Q: What does DFT-r2SCAN give for Ti3NbRu2 (P4/mmm)?
A: The volume of the unit cell (6 atoms) is 92.49 Å³.

Q: What does SevenNet-l3i5 (machine-learned potential) give for CrFeAs2 (chromium iron arsenide) (Pmc21, #26) (remark: doubtful: it relaxed to a cell whose proportions differ from the given one's by over 8%)?
A: The volume of the unit cell (8 atoms) is 113.3 Å³ and the volume per atom is 14.16 Å³.

Task: estimate the AM05 result for ordered AlSnSe1.5S0.5 (Fmm2, #42).
Answer: volume of the unit cell 805.3 Å³, number of atoms in the cell 32 and volume per atom 25.17 Å³

Q: What does MACE-MPA-0+D3(BJ) (machine-learned potential) give for LiBiZr2O6 (P4/mmm)?
A: The volume of the unit cell (Z = 1) is 141.7 Å³ and the volume per atom is 14.17 Å³.

Q: What does revTPSS give for YInN2 (yttrium indium nitride) (P3m1, #156)?
A: The volume of the unit cell is 164.1 Å³ and the number of formula units Z is 3.

Task: estimate the DFT-r2SCAN result for MgSiN2 (P41212, #92).
Answer: volume of the unit cell 173.1 Å³ and number of atoms in the cell 16

Q: What does DFT-r2SCAN give for Nb3S4 (niobium sulfide) (P63/m, #176)?
A: The volume of the unit cell is 273.3 Å³ and the number of formula units Z is 2.

Task: estimate the PET-MAD-S 1.6 (machine-learned potential) result for Pb3C2Ge (I-4m2, #119).
Answer: volume of the unit cell (Z = 2) 275.3 Å³

Q: What does DFT-r2SCAN give for SrI2 (strontium iodide) (P42/mnm, #136)?
A: The volume of the unit cell (6 atoms) is 295.3 Å³.

Task: estimate the r2SCAN+U result for Fe5VP6O24 (P1, #1).
Answer: volume of the unit cell 430.2 Å³, number of formula units Z 1 and volume per atom 11.95 Å³

Q: What does DFT (LDA) give for CuInSn2O6 (copper indium tin oxide) (Pmm2, #25)?
A: The volume of the unit cell (Z = 1) is 137.4 Å³.

Q: What does DFT-r2SCAN give for MgCdZn3Se5 (R3m)?
A: The volume of the unit cell (hexagonal axes) is 737.4 Å³ and the number of formula units Z is 3.